According to MS0, Rb4TeSSe4 (space group Cm, No. 8) has a unit cell volume of 719.2 Å³, a number of atoms in the cell of 20 and a volume per atom of 35.96 Å³.
According to LDA, GaTlSeTe (space group P-3m1, No. 164) has a unit cell volume of 234.2 Å³, a number of formula units Z of 2 and a volume per atom of 29.28 Å³.
According to rev-vdW-DF2, Ge2BiGaTe5 (space group R3m, No. 160) has a unit cell volume (hexagonal axes) of 795.8 Å³ and a number of atoms in the cell of 27.
At the PET-MAD-S 1.6+D3(BJ) (machine-learned potential) level, rock-salt AgBr (space group Fm-3m, No. 225) shows a unit cell volume of 189.8 Å³, a number of atoms in the cell of 8 and a volume per atom of 23.73 Å³.
According to r2SCAN+rVV10, Sn4LaSr5O14 (space group Cm, No. 8) has a unit cell volume (48 atoms) of 696.0 Å³.
At the r2SCAN+U level, VFeZnO4 (space group Imma, No. 74) shows a unit cell volume of 299.0 Å³ and a number of atoms in the cell of 28.
At the r2SCAN level, NH4NaLi2Lu3Be2F17 (space group R3, No. 146) shows a unit cell volume (hexagonal axes) of 981.9 Å³, a number of atoms in the cell of 90 and a volume per atom of 10.91 Å³.
According to MACE-MPA-0 (machine-learned potential), Ag2C2N2TeSe (space group P3m1, No. 156) has a unit cell volume of 443.8 Å³, a number of formula units Z of 2 and a volume per atom of 27.74 Å³.
According to r2SCAN+rVV10, In24CoAs7Te24 (space group P1, No. 1) has a unit cell volume (Z = 1) of 1869 Å³ and a volume per atom of 33.37 Å³.
At the B1WC level, HgZn2MgSe2Te2 (space group Pm, No. 6) shows a unit cell volume of 219.6 Å³ and a number of atoms in the cell of 8.
At the PET-OMat-S+D3(BJ) (machine-learned potential) level, PbCsBr2Cl (space group P4/mmm, No. 123) shows a unit cell volume of 199.3 Å³ and a number of formula units Z of 1.
According to PET-OMat-S+D3(BJ) (machine-learned potential), TePBr (space group P3m1) has a unit cell volume of 79.76 Å³ and a number of formula units Z of 1.
According to MACE-MPA-0 (machine-learned potential), GaAl2Ni3Zr3 (space group Amm2, No. 38) has a unit cell volume (Z = 2) of 287.1 Å³.
At the PBE level, CdMg4O5 (space group R-3m, No. 166) shows a unit cell volume (hexagonal axes, 30 atoms) of 311.5 Å³.
According to r2SCAN, Fe2Ba2O5 (space group P1, No. 1) has a unit cell volume (Z = 3) of 409.3 Å³.
At the CHGNet 0.3.0 (machine-learned potential) level, TaTiO4 (space group Cmmm, No. 65) shows a unit cell volume of 137.8 Å³ and a number of atoms in the cell of 12.
According to PET-OMat-S (machine-learned potential), PbSc3 (space group Pm-3m, No. 221) has a unit cell volume (Z = 1) of 95.35 Å³.
At the r2SCAN level, La3AlTiS7 (space group P63) shows a unit cell volume (Z = 2) of 557.3 Å³ and a volume per atom of 23.22 Å³.
At the RPBE level, magnetite (Fe3O4) (space group Fd-3m, No. 227) shows a unit cell volume of 610.4 Å³, a number of atoms in the cell of 56 and a volume per atom of 10.90 Å³.
At the r2SCAN level, Ag3P11 (space group Cm, No. 8) shows a unit cell volume of 572.1 Å³ and a number of formula units Z of 2.
At the r2SCAN level, Ga4CuNi5 (space group P4/mmm, No. 123) shows a unit cell volume of 117.0 Å³ and a number of formula units Z of 1.
According to optB88-vdW, Sr4Pd4SbAs3 (space group Imm2) has a unit cell volume of 605.5 Å³ and a number of formula units Z of 2.
According to r2SCAN, NbYS4 (space group C2/c, No. 15) has a unit cell volume (24 atoms) of 520.5 Å³ and a volume per atom of 21.69 Å³.
According to HSE06, KLiZnO2 (space group C2/m) has a unit cell volume (Z = 4) of 257.5 Å³.
At the PET-MAD-S 1.6 (machine-learned potential) level, Pb16Ca7Ba (space group Pm, No. 6) shows a unit cell volume (24 atoms) of 760.0 Å³.
At the r2SCAN level, Cu2Pt3Sr (space group P6/mmm, No. 191) shows a unit cell volume of 104.4 Å³ and a number of formula units Z of 1.
According to r2SCAN, melanothallite (Cu2OCl2) has a unit cell volume of 710.0 Å³ and a number of atoms in the cell of 40.
According to r2SCAN, Tc3UC (space group Pm-3m, No. 221) has a unit cell volume of 71.50 Å³ and a number of formula units Z of 1.
According to SevenNet-0 (machine-learned potential), AuLiH2 (space group R-3m, No. 166) has a unit cell volume (hexagonal axes) of 120.8 Å³ and a number of formula units Z of 3.
At the r2SCAN level, NiPrAs2 (space group Cmme, No. 67) shows a unit cell volume of 321.1 Å³, a number of formula units Z of 4 and a volume per atom of 20.07 Å³.
According to HSE06, AlY3O6 (space group Pnma, No. 62) has a unit cell volume of 568.8 Å³ and a number of atoms in the cell of 40.
According to PBE+D3, InGaSb2 (space group Ima2, No. 46) has a unit cell volume of 1053 Å³ and a number of formula units Z of 8.